compound  space group  case  theory  remark  result
Sm3AuO6  P-1, #2  hole carriers  r2SCAN+SOC  -  Seebeck coefficient at 600 K (doping 1e+18 per cm³) 733 μV/K; Seebeck coefficient at 600 K (doping 1e+19 per cm³) 535 μV/K; Seebeck coefficient at 600 K (doping 1e+20 per cm³) 339 μV/K; Seebeck coefficient at 600 K (doping 1e+21 per cm³) 152 μV/K
wurtzite beryllium monosulfide  -  free carriers (electrons)  HSE06+SOC  -  Seebeck coefficient at 600 K (doping 1e+18 per cm³) -536 μV/K; Seebeck coefficient at 600 K (doping 1e+19 per cm³) -340 μV/K; Seebeck coefficient at 600 K (doping 1e+20 per cm³) -162 μV/K; Seebeck coefficient at 600 K (doping 1e+21 per cm³) -111 μV/K
rubidium beryllium borate fluoride  R-3c, #167  free carriers (electrons)  r2SCAN+SOC  -  Seebeck coefficient at 600 K (doping 1e+18 per cm³) -508 μV/K; Seebeck coefficient at 600 K (doping 1e+19 per cm³) -313 μV/K; Seebeck coefficient at 600 K (doping 1e+20 per cm³) -138 μV/K
Ag2CuPO4  P1, #1  free carriers (electrons)  r2SCAN+SOC  The undoped crystal's own electrons and holes change the coefficient by 10 μV/K or more up to 10¹⁸ per cm³ at 600 K and up to 10¹⁹ at 900 K, and the second set's often at heavier doping and lower temperature too. Those values hang on the gap, and on giving electrons and holes the same relaxation time. r2SCAN usually makes a gap too narrow. HSE06 gives these bands a gap of 1.60 eV  Seebeck coefficient at 600 K (doping 1e+18 per cm³) -535 μV/K; Seebeck coefficient at 600 K (doping 1e+19 per cm³) -391 μV/K; Seebeck coefficient at 600 K (doping 1e+20 per cm³) -200 μV/K; Seebeck coefficient at 600 K (doping 1e+21 per cm³) -54 μV/K
strontium thioaluminate  Cccm, #66  free carriers (electrons)  HSE06+SOC  -  Seebeck coefficient at 600 K (doping 1e+18 per cm³) -618 μV/K; Seebeck coefficient at 600 K (doping 1e+19 per cm³) -421 μV/K; Seebeck coefficient at 600 K (doping 1e+20 per cm³) -231 μV/K; Seebeck coefficient at 600 K (doping 1e+21 per cm³) -78 μV/K
silver thioaluminate  R-3m, #166  hole carriers  r2SCAN+SOC  -  Seebeck coefficient at 600 K (doping 1e+18 per cm³) 714 μV/K; Seebeck coefficient at 600 K (doping 1e+19 per cm³) 516 μV/K; Seebeck coefficient at 600 K (doping 1e+20 per cm³) 319 μV/K; Seebeck coefficient at 600 K (doping 1e+21 per cm³) 137 μV/K
In2AlAs3  I-4m2, #119  free carriers (electrons)  HSE06+SOC  -  Seebeck coefficient at 600 K (doping 1e+18 per cm³) -252 μV/K; Seebeck coefficient at 600 K (doping 1e+19 per cm³) -98 μV/K
Ge2S3  Pnma  holes  r2SCAN+SOC  The undoped crystal's own electrons and holes change the coefficient by 10 μV/K or more up to 10¹⁹ per cm³ at 600 K and up to 10¹⁹ at 900 K, and the second set's often at heavier doping and lower temperature too. Those values, of which some even have their sign reversed, hang on the gap, and on giving electrons and holes the same relaxation time. r2SCAN usually makes a gap too narrow. HSE06 gives these bands a gap of 0.99 eV  Seebeck coefficient at 600 K (doping 1e+18 per cm³) 216 μV/K; Seebeck coefficient at 600 K (doping 1e+19 per cm³) 398 μV/K; Seebeck coefficient at 600 K (doping 1e+20 per cm³) 218 μV/K; Seebeck coefficient at 600 K (doping 1e+21 per cm³) 67 μV/K
LiScO2  I41/amd  electrons  HSE06+SOC  -  Seebeck coefficient at 600 K (doping 1e+18 per cm³) -563 μV/K; Seebeck coefficient at 600 K (doping 1e+19 per cm³) -366 μV/K; Seebeck coefficient at 600 K (doping 1e+20 per cm³) -184 μV/K; Seebeck coefficient at 600 K (doping 1e+21 per cm³) -97 μV/K
MgCd2Se3  Imm2, #44  free carriers (electrons)  r2SCAN+SOC  -  Seebeck coefficient at 600 K (doping 1e+18 per cm³) -345 μV/K; Seebeck coefficient at 600 K (doping 1e+19 per cm³) -163 μV/K; Seebeck coefficient at 600 K (doping 1e+20 per cm³) -51 μV/K
monoclinic germanium monophosphide  -  hole carriers  HSE06+SOC  -  Seebeck coefficient at 600 K (doping 1e+18 per cm³) 555 μV/K; Seebeck coefficient at 600 K (doping 1e+19 per cm³) 358 μV/K; Seebeck coefficient at 600 K (doping 1e+20 per cm³) 172 μV/K; Seebeck coefficient at 600 K (doping 1e+21 per cm³) 35 μV/K
SrSnV2O8  C2/c, #15  hole carriers  HSE06+SOC  -  Seebeck coefficient at 600 K (doping 1e+18 per cm³) 777 μV/K; Seebeck coefficient at 600 K (doping 1e+19 per cm³) 579 μV/K; Seebeck coefficient at 600 K (doping 1e+20 per cm³) 381 μV/K; Seebeck coefficient at 600 K (doping 1e+21 per cm³) 188 μV/K
Sr2Pd3O8  R-3m, #166  free carriers (electrons)  r2SCAN+SOC  The undoped crystal's own electrons and holes change the coefficient by 10 μV/K or more up to 10¹⁸ per cm³ at 600 K and up to 10¹⁹ at 900 K, and the second set's often at heavier doping and lower temperature too. Those values hang on the gap, and on giving electrons and holes the same relaxation time. r2SCAN usually makes a gap too narrow. HSE06 gives these bands a gap of 2.35 eV  Seebeck coefficient at 600 K (doping 1e+18 per cm³) -684 μV/K; Seebeck coefficient at 600 K (doping 1e+19 per cm³) -568 μV/K; Seebeck coefficient at 600 K (doping 1e+20 per cm³) -371 μV/K; Seebeck coefficient at 600 K (doping 1e+21 per cm³) -170 μV/K
AuAsO4  C2/c, #15  free carriers (electrons)  r2SCAN+SOC  -  Seebeck coefficient at 600 K (doping 1e+18 per cm³) -805 μV/K; Seebeck coefficient at 600 K (doping 1e+19 per cm³) -607 μV/K; Seebeck coefficient at 600 K (doping 1e+20 per cm³) -409 μV/K; Seebeck coefficient at 600 K (doping 1e+21 per cm³) -216 μV/K
beta-potassium silyl  -  hole carriers  HSE06+SOC  -  Seebeck coefficient at 600 K (doping 1e+18 per cm³) 715 μV/K; Seebeck coefficient at 600 K (doping 1e+19 per cm³) 516 μV/K; Seebeck coefficient at 600 K (doping 1e+20 per cm³) 318 μV/K; Seebeck coefficient at 600 K (doping 1e+21 per cm³) 121 μV/K
Ti3SnO7  P21/m, #11  hole carriers  HSE06+SOC  -  Seebeck coefficient at 600 K (doping 1e+18 per cm³) 763 μV/K; Seebeck coefficient at 600 K (doping 1e+19 per cm³) 564 μV/K; Seebeck coefficient at 600 K (doping 1e+20 per cm³) 366 μV/K; Seebeck coefficient at 600 K (doping 1e+21 per cm³) 167 μV/K
ordered Cd0.2Zn0.8O  I-4m2, #119  hole carriers  r2SCAN+SOC  The undoped crystal's own electrons and holes change the coefficient by 10 μV/K or more up to 10¹⁸ per cm³ at 600 K and up to 10¹⁹ at 900 K, and the second set's often at heavier doping and lower temperature too. Those values, of which some even have their sign reversed, hang on the gap, and on giving electrons and holes the same relaxation time. r2SCAN usually makes a gap too narrow. HSE06 gives these bands a gap of 1.88 eV  Seebeck coefficient at 600 K (doping 1e+18 per cm³) 708 μV/K; Seebeck coefficient at 600 K (doping 1e+19 per cm³) 566 μV/K; Seebeck coefficient at 600 K (doping 1e+20 per cm³) 370 μV/K; Seebeck coefficient at 600 K (doping 1e+21 per cm³) 181 μV/K
Ca2Zr3O8  C2/m, #12  free carriers (electrons)  HSE06+SOC  -  Seebeck coefficient at 600 K (doping 1e+18 per cm³) -621 μV/K; Seebeck coefficient at 600 K (doping 1e+19 per cm³) -424 μV/K; Seebeck coefficient at 600 K (doping 1e+20 per cm³) -234 μV/K; Seebeck coefficient at 600 K (doping 1e+21 per cm³) -88 μV/K
KNaTe  Pnma, #62  free carriers (electrons)  r2SCAN+SOC  -  Seebeck coefficient at 600 K (doping 1e+18 per cm³) -402 μV/K; Seebeck coefficient at 600 K (doping 1e+19 per cm³) -212 μV/K; Seebeck coefficient at 600 K (doping 1e+20 per cm³) -70 μV/K
Sr2CaBN3  P4/mmm, #123  free carriers (electrons)  HSE06+SOC  -  Seebeck coefficient at 600 K (doping 1e+18 per cm³) -450 μV/K; Seebeck coefficient at 600 K (doping 1e+19 per cm³) -257 μV/K; Seebeck coefficient at 600 K (doping 1e+20 per cm³) -98 μV/K
C12H8FeN10  C2/m, #12  free carriers (electrons)  r2SCAN+SOC  The undoped crystal's own electrons and holes change the coefficient by 10 μV/K or more up to 10¹⁸ per cm³ at 900 K, and the second set's often at heavier doping and lower temperature too. Those values hang on the gap, and on giving electrons and holes the same relaxation time. r2SCAN usually makes a gap too narrow. HSE06 gives these bands a gap of 2.90 eV; The electrons are so heavy that they may hop rather than move in bands, which the calculation assumes  Seebeck coefficient at 600 K (doping 1e+18 per cm³) -745 μV/K; Seebeck coefficient at 600 K (doping 1e+19 per cm³) -547 μV/K; Seebeck coefficient at 600 K (doping 1e+20 per cm³) -348 μV/K; Seebeck coefficient at 600 K (doping 1e+21 per cm³) -143 μV/K
ErHCl  R-3m, #166  hole carriers  HSE06 hybrid DFT  -  Seebeck coefficient at 600 K (doping 1e+18 per cm³) -30 μV/K; Seebeck coefficient at 600 K (doping 1e+19 per cm³) -30 μV/K; Seebeck coefficient at 600 K (doping 1e+20 per cm³) -27 μV/K; Seebeck coefficient at 600 K (doping 1e+21 per cm³) 12 μV/K
BaGeTeO6  P312, #149  free carriers (electrons)  r2SCAN+SOC  -  Seebeck coefficient at 600 K (doping 1e+18 per cm³) -497 μV/K; Seebeck coefficient at 600 K (doping 1e+19 per cm³) -301 μV/K; Seebeck coefficient at 600 K (doping 1e+20 per cm³) -128 μV/K
double perovskite strontium yttrium niobate  -  free carriers (electrons)  HSE06+SOC  -  Seebeck coefficient at 600 K (doping 1e+18 per cm³) -684 μV/K; Seebeck coefficient at 600 K (doping 1e+19 per cm³) -487 μV/K; Seebeck coefficient at 600 K (doping 1e+20 per cm³) -304 μV/K; Seebeck coefficient at 600 K (doping 1e+21 per cm³) -150 μV/K